Computed values

Compound, Symmetry, System, Theory, Volume [Å³/atom]
SnH3Br, Pmn21, -, r2SCAN+D3(BJ), 18.9
Co1 Ge2 Zr1, "P4/nmm, tetragonal", -, MACE-MPA-0 (machine-learned potential), 16.2
F1 Ga1 S1, "R3m, rhombohedral", under an applied pressure of 2 GPa, HSE06+D3, 18.3
Ba2PtIrO6, C2/m, -, DFT (r2SCAN), 14.8